Computed values

When PrSi$_{2}$ (space group I4$_{1}$/amd, #141) is calculated with r2SCAN, the distance to the convex hull is 10 meV per atom, the density of states at the Fermi level is 0.46 per eV per atom, the unenhanced Sommerfeld coefficient γ is 3.24 mJ/(mol K²) and the calculated density is 5.15 g/cm3. When PrSi2 (I41/amd) is measured, the density is 5.64 g/cm³ (tetragonal, theoretical density). We ran r2SCAN on Cu$_{2}$NTa$_{3}$ (space group P4$_{1}$32, #213) and found that its distance to the convex hull is 62 meV per atom, its cohesion energy is 6.56 eV/atom, its density of states at the Fermi level is 0.62 per eV per atom, its unenhanced Sommerfeld coefficient γ is 8.76 mJ/(mol K²), its calculated density is 14.01 g/cm3 and its heat of formation with spin-orbit effects included is -0.485 eV/atom. We ran r2SCAN+rVV10 on Ba2InZrTe5 (space group Cmc21) and found that its distance to the convex hull is 62 meV per atom, its cohesion energy is 4.17 eV/atom, its density of states at the Fermi level is 0.21 per eV per atom, its unenhanced Sommerfeld coefficient γ is 4.59 mJ/(mol K²), its calculated density is 5.87 g/cm3 and its heat of formation with spin-orbit effects included is -1.322 eV/atom. We ran r2SCAN on AgCa$_{2}$Zn$_{3}$ (space group Cm, #8) and found that its distance to the convex hull is 1 meV per atom, its cohesion energy is 2.22 eV/atom, its density of states at the Fermi level is 0.55 per eV per atom, its unenhanced Sommerfeld coefficient γ is 7.80 mJ/(mol K²) and its calculated density is 5.02 g/cm3. When B$_{4}$La$_{2}$PtRh$_{4}$ (space group Fmmm, #69) is calculated with r2SCAN, the distance to the convex hull is 47 meV per atom, the cohesion energy is 6.21 eV/atom, the density of states at the Fermi level is 0.42 per eV per atom, the unenhanced Sommerfeld coefficient γ is 11.0 mJ/(mol K²), the calculated density is 9.67 g/cm3 and the heat of formation with spin-orbit effects included is -0.743 eV/atom. When Ge$_{2}$Ru$_{2}$Tb (space group I4/mmm, #139) is calculated with r2SCAN, the distance to the convex hull is 0.0 meV per atom, the density of states at the Fermi level is 0.44 per eV per atom, the unenhanced Sommerfeld coefficient γ is 5.15 mJ/(mol K²) and the calculated density is 9.53 g/cm3. When O$_{4}$VW (space group Cmmm, #65) is calculated with r2SCAN, the distance to the convex hull is 38 meV per atom, the cohesion energy is 6.41 eV/atom, the density of states at the Fermi level is 0.26 per eV per atom, the unenhanced Sommerfeld coefficient γ is 3.66 mJ/(mol K²), the calculated density is 7.77 g/cm3 and the heat of formation with spin-orbit effects included is -2.396 eV/atom. We ran r2SCAN+rVV10 on Ag2SBr2 (space group C2/m) and found that its distance to the convex hull is 63 meV per atom, its cohesion energy is 2.76 eV/atom, its density of states at the Fermi level is 0.28 per eV per atom, its unenhanced Sommerfeld coefficient γ is 3.30 mJ/(mol K²) and its calculated density is 5.70 g/cm3. When Hf$_{2}$N$_{3}$Sc$_{2}$ (space group C2/m, #12) is calculated with r2SCAN, the distance to the convex hull is 90 meV per atom, the cohesion energy is 6.80 eV/atom, the density of states at the Fermi level is 0.33 per eV per atom, the unenhanced Sommerfeld coefficient γ is 5.53 mJ/(mol K²), the calculated density is 8.78 g/cm3 and the heat of formation with spin-orbit effects included is -1.775 eV/atom. We ran r2SCAN+rVV10 on SSe$_{3}$Sn$_{3}$ (space group P2$_{1}$/m, #11) and found that its distance to the convex hull is 34 meV per atom, its cohesion energy is 3.53 eV/atom, its density of states at the Fermi level is 0.02 per eV per atom, its unenhanced Sommerfeld coefficient γ is 0.35 mJ/(mol K²), its calculated density is 5.66 g/cm3 and its heat of formation with spin-orbit effects included is -0.439 eV/atom. We ran r2SCAN+U on IrNiO$_{6}$Pt (space group P$\bar{3}$1c, #163) and found that its distance to the convex hull is 91 meV per atom, its density of states at the Fermi level is 0.13 per eV per atom, its unenhanced Sommerfeld coefficient γ is 2.88 mJ/(mol K²), its calculated density is 9.29 g/cm3 and its heat of formation with spin-orbit effects included is -0.842 eV/atom. We ran r2SCAN on Co$_{2}$FeTi$_{3}$ (space group P4/mmm, #123) and found that its distance to the convex hull is 2 meV per atom, its cohesion energy is 5.05 eV/atom, its density of states at the Fermi level is 0.48 per eV per atom, its unenhanced Sommerfeld coefficient γ is 6.78 mJ/(mol K²) and its calculated density is 6.60 g/cm3. When CdKSn (space group Imm2, #44) is calculated with r2SCAN, the distance to the convex hull is 8 meV per atom, the cohesion energy is 1.98 eV/atom, the density of states at the Fermi level is 0.21 per eV per atom, the unenhanced Sommerfeld coefficient γ is 1.50 mJ/(mol K²), the calculated density is 4.84 g/cm3 and the heat of formation with spin-orbit effects included is -0.259 eV/atom. When CoLa$_{8}$Rh$_{2}$ (space group C2/m, #12) is calculated with r2SCAN, the distance to the convex hull is 50 meV per atom, the cohesion energy is 4.59 eV/atom, the density of states at the Fermi level is 0.92 per eV per atom, the unenhanced Sommerfeld coefficient γ is 23.8 mJ/(mol K²) and the calculated density is 6.59 g/cm3. When Co$_{3}$Fe$_{2}$Ni$_{2}$ (space group C2/m, #12) is calculated with r2SCAN, the distance to the convex hull is 101 meV per atom, the cohesion energy is 4.72 eV/atom, the density of states at the Fermi level is 0.71 per eV per atom, the unenhanced Sommerfeld coefficient γ is 11.69 mJ/(mol K²) and the calculated density is 8.73 g/cm3. When CoSSe (space group Pmn2$_{1}$, #31) is calculated with r2SCAN, the distance to the convex hull is 22 meV per atom, the cohesion energy is 3.78 eV/atom, the density of states at the Fermi level is 0.29 per eV per atom, the unenhanced Sommerfeld coefficient γ is 2.01 mJ/(mol K²) and the calculated density is 5.92 g/cm3. We ran r2SCAN on Ga$_{2}$PaRu (space group P2$_{1}$/m, #11) and found that its distance to the convex hull is 4 meV per atom, its cohesion energy is 5.16 eV/atom, its density of states at the Fermi level is 0.67 per eV per atom, its unenhanced Sommerfeld coefficient γ is 6.32 mJ/(mol K²), its calculated density is 10.81 g/cm3 and its heat of formation with spin-orbit effects included is -0.576 eV/atom. When AlGeRu$_{2}$ (space group P4/mmm, #123) is calculated with r2SCAN, the distance to the convex hull is 15 meV per atom, the cohesion energy is 5.52 eV/atom, the density of states at the Fermi level is 0.48 per eV per atom, the unenhanced Sommerfeld coefficient γ is 4.52 mJ/(mol K²) and the calculated density is 9.38 g/cm3. When RuSiV$_{2}$ (space group Ama2, #40) is calculated with r2SCAN, the distance to the convex hull is 12 meV per atom, the cohesion energy is 5.70 eV/atom, the density of states at the Fermi level is 0.54 per eV per atom, the unenhanced Sommerfeld coefficient γ is 5.12 mJ/(mol K²) and the calculated density is 7.53 g/cm3. We ran r2SCAN on AgCa$_{3}$Ga$_{2}$ (space group P4/mmm, #123) and found that its distance to the convex hull is 43 meV per atom, its cohesion energy is 2.88 eV/atom, its density of states at the Fermi level is 0.47 per eV per atom, its unenhanced Sommerfeld coefficient γ is 6.72 mJ/(mol K²) and its calculated density is 4.15 g/cm3. When Cu$_{4}$NiSn (space group Pmmn, #59) is calculated with r2SCAN, the distance to the convex hull is 107 meV per atom, the cohesion energy is 3.88 eV/atom, the density of states at the Fermi level is 0.43 per eV per atom, the unenhanced Sommerfeld coefficient γ is 6.06 mJ/(mol K²), the calculated density is 9.29 g/cm3 and the heat of formation with spin-orbit effects included is 0.036 eV/atom. We ran r2SCAN on AlCuRh$_{14}$ (space group P4/mmm, #123) and found that its distance to the convex hull is 47 meV per atom, its cohesion energy is 5.33 eV/atom, its density of states at the Fermi level is 1.27 per eV per atom, its unenhanced Sommerfeld coefficient γ is 47.8 mJ/(mol K²) and its calculated density is 11.67 g/cm3. When Sr5Ge2Si (space group I4/mcm) is calculated with r2SCAN, the distance to the convex hull is 35 meV per atom, the cohesion energy is 3.26 eV/atom, the density of states at the Fermi level is 0.27 per eV per atom, the unenhanced Sommerfeld coefficient γ is 5.04 mJ/(mol K²) and the calculated density is 3.88 g/cm3. When CaCoSi$_{3}$ (space group I4mm, #107) is calculated with r2SCAN, the distance to the convex hull is 66 meV per atom, the cohesion energy is 4.58 eV/atom, the density of states at the Fermi level is 0.39 per eV per atom, the unenhanced Sommerfeld coefficient γ is 4.60 mJ/(mol K²) and the calculated density is 3.88 g/cm3.